DFT results

Calculations on HfLaSbO6 (space group No. 163) with r2SCAN yield a mean Bader charge (La) of 2.31 e, a mean Bader charge (Hf) of 2.71 e, a mean Bader charge (Sb) of 3.06 e and a mean Bader charge (O) of -1.35 e.
With r2SCAN, we obtain for SrSc2Ni3 (space group P4/mmm) a mean Bader charge (Sr) of 1.15 e, a mean Bader charge (Sc) of 1.47 e and a mean Bader charge (Ni) of -1.36 e.
With r2SCAN, we obtain for Mg23Pr6C (space group No. 225) a mean Bader charge (Pr) of 1.12 e, a mean Bader charge (Mg) of -0.20 e and a mean Bader charge (C) of -2.11 e.
Calculations on SrCaCoP2O8 (space group No. 2) with r2SCAN+U yield a mean Bader charge (Sr) of 1.71 e, a mean Bader charge (Ca) of 1.63 e, a mean Bader charge (Co) of 1.45 e, a mean Bader charge (P) of 3.87 e and a mean Bader charge (O) of -1.56 e.
Calculations on Zn3Pt4Ca2Ge (space group No. 115) with r2SCAN yield a mean Bader charge (Ca) of 1.48 e, a mean Bader charge (Pt) of -1.11 e, a mean Bader charge (Zn) of 0.37 e and a mean Bader charge (Ge) of 0.38 e.
With r2SCAN+rVV10, we obtain for Y3CaBa3Te8 (space group No. 166) a mean Bader charge (Ba) of 1.35 e, a mean Bader charge (Ca) of 1.46 e, a mean Bader charge (Y) of 1.84 e and a mean Bader charge (Te) of -1.38 e.
With r2SCAN+rVV10, we obtain for WO8P2 (space group No. 12) a mean Bader charge (W) of 3.20 e, a mean Bader charge (P) of 3.91 e and a mean Bader charge (O) of -1.38 e.
Calculations on SnNiSc2 (space group No. 11) with r2SCAN yield a mean Bader charge (Sc) of 1.47 e, a mean Bader charge (Ni) of -1.54 e and a mean Bader charge (Sn) of -1.39 e.
With r2SCAN+rVV10, we obtain for C18H18N2 (space group No. 2) a mean Bader charge (N) of -1.28 e.
With r2SCAN, we obtain for Pt5La7 (space group No. 12) a mean Bader charge (La) of 1.38 e and a mean Bader charge (Pt) of -1.93 e.
With r2SCAN, we obtain for Sn2Rh2SrBa (space group No. 99) a mean Bader charge (Ba) of 1.14 e, a mean Bader charge (Sr) of 1.31 e, a mean Bader charge (Rh) of -0.84 e and a mean Bader charge (Sn) of -0.39 e.
With r2SCAN, we obtain for La2CuAg (space group Amm2) a mean Bader charge (La) of 1.19 e, a mean Bader charge (Cu) of -1.11 e and a mean Bader charge (Ag) of -1.27 e.
With r2SCAN, we obtain for TaZrSb (space group No. 139) a mean Bader charge (Zr) of 1.29 e, a mean Bader charge (Ta) of 0.25 e and a mean Bader charge (Sb) of -1.54 e.
With r2SCAN, we obtain for CdP2 (space group Pna21) a mean Bader charge (Cd) of 0.64 e and a mean Bader charge (P) of -0.32 e.
With r2SCAN, we obtain for Zn11Ba3 (space group No. 71) a mean Bader charge (Ba) of 1.17 e and a mean Bader charge (Zn) of -0.32 e.
Calculations on K3IrO5 (space group P3121) with r2SCAN yield a mean Bader charge (K) of 0.86 e, a mean Bader charge (Ir) of 2.30 e and a mean Bader charge (O) of -0.98 e.